Ti3Ta3Al2C4 (P-3m1) was studied in PBEsol+DMFT, where its Sommerfeld coefficient γ equals 9.58 mJ/(mol K²).